Simulation summary

Q: What does DFT (r2SCAN) give for La2Se3 (C2/m)?
A: The cell volume V is 698.2 Å³ and the number of formula units Z is 4.

Task: estimate the DFT (r2SCAN) result for Si4GeSn3 (P2).
Answer: volume of the conventional unit cell 204.2 Å³ and number of formula units Z 1